DFT results

We ran r2SCAN on Ho3Si3O10F (P21/c, #14) and found that its mean Bader charge (Ho) is 2.30 e, its mean Bader charge (Si) is 3.32 e, its mean Bader charge (O) is -1.60 e and its mean Bader charge (F) is -0.81 e.

We ran PBEsol on Ta4P4Te3Se (C2, #5) (remark: doubtful: it relaxed to a cell whose proportions differ from the given one's by over 8%) and found that its density of states within about 0.4 eV of the Fermi level is 0.446 states/eV per atom, its shear modulus (Hill average) is 74.33 GPa, its Young's modulus (Hill average) is 185.7 GPa, its highest zone-centre vibration of the computed cell is 348.9 cm⁻¹, its energy of mixing from TaPSe and TaPTe in the Immm structure is 15.57 meV/atom and its Poisson's ratio (Hill average) is 0.249.

We ran HSE06 on the (001) surface of Tl2CdGeS4 (I-42m, #121) (slab thickness = 13.0 Å) and found that its surface electron affinity is 5.52 eV.

We ran r2SCAN on Y4PdC2 (Cmcm, #63) and found that its plasma frequency is 1.82 eV, its rms Fermi velocity is 1.97 ×10⁵ m/s, its resistivity times mean free path is 34.4 ×10⁻¹⁶ Ω m², its lowest plasma frequency is 1.44 eV, its highest plasma frequency is 2.26 eV and its resistivity times mean free path along best axis is 24.9 ×10⁻¹⁶ Ω m².

When NiAl (P213, #198) is calculated with r2SCAN (remark: metallic, and in good metals electrons carry most of the heat), the electronic thermal conductivity by Wiedemann Franz at 300 K is 34 W/(m K), the bulk over shear modulus is 1.87, the longitudinal sound speed is 7.02 km/s, the transverse sound speed is 3.92 km/s, the mean sound speed is 4.37 km/s, the Debye temperature is 568 K and the minimum lattice thermal conductivity is 1.6 W/(m K).

We ran r2SCAN on HfTi3P2 (I4mm) and found that its elastic constant (C11) is 243 GPa, its elastic constant (C12) is 134 GPa, its elastic constant (C13) is 96.5 GPa, its elastic constant (C33) is 326 GPa, its elastic constant (C44) is 87.4 GPa and its elastic constant (C66) is 134 GPa.

We ran PBEsol on SrMg2Ag2Sn2 (R-3m) and found that its density of states within about 0.4 eV of the Fermi level is 0.258 states/eV per atom.

We ran r2SCAN on Y3Zn3Si2 (Cmcm, #63) and found that its elastic constant (C11) is 165 GPa, its elastic constant (C12) is 56.7 GPa, its elastic constant (C13) is 52.3 GPa, its elastic constant (C22) is 137 GPa, its elastic constant (C23) is 40.8 GPa and its elastic constant (C33) is 132 GPa.

When K4Nb2Si8O23 (P-1, #2) is calculated with r2SCAN, the field gradient Vzz (Nb) is -5.25 ×10²¹ V/m², the field gradient's asymmetry (Nb) is 0.04, the quadrupole coupling size (Nb) is 40.6 MHz and the highest NQR line (Nb) is 6.77 MHz.

When the (20-21) surface of Yb4Mg3H14 (P-62m, #189) (terminated by H (out of 5 H), with H beneath, from the bulk band edges) is calculated with r2SCAN, the surface electron affinity is 2.04 eV.

When KCr(CO3)2 (R-3) is calculated with r2SCAN+U, the field gradient Vzz (K) is -3.31 ×10²¹ V/m², the field gradient's asymmetry (K) is 0.00, the quadrupole coupling size (K) is 4.82 MHz, the highest NQR line (K) is 2.41 MHz, the field gradient Vzz (Cr) is 0.35 ×10²¹ V/m² and the field gradient's asymmetry (Cr) is 0.00.

When V_Au (q = 0) in HfAuAl (P-6m2, #187) (supercell of 36 atoms) is calculated with HSE06 (remark: doubtful), the density of states within about 0.4 eV of the Fermi level is 0.421 states/eV per atom.

We ran r2SCAN+rVV10 with HSE06 band edges on a RbDyO2 (0001)/WSe2 (0001) junction (remark: 4f levels left out) and found that its valence offset (film less substrate) is 0.533 eV and its conduction offset (film less substrate) is 4.15 eV.

When La2CdCl8 (C2/m, #12) is calculated with r2SCAN with spin–orbit coupling, the valence spin splitting is 0.00 meV, the valence spin splitting coefficient α is 0.00 eV Å, the conduction spin splitting is 0.00 meV and the conduction spin splitting coefficient α is 0.00 eV Å.

We ran r2SCAN+SOC on Pt_Mg (site 2 of 2) in Mg2SiO4 (P-3m1, #164) (Pt doping level: 25%) and found that its net spin moment of the cell is 1.94 μB, its largest spin moment on one atom is 1.335 μB and its largest orbital moment on one atom, in size is 0.422 μB.

We ran r2SCAN+U+rVV10 on NiIBr (P63mc, #186) and found that its energy above hull is 26 meV/atom, its density is 5.50 g/cm³ and its formation energy with spin-orbit coupling is -0.438 eV/atom.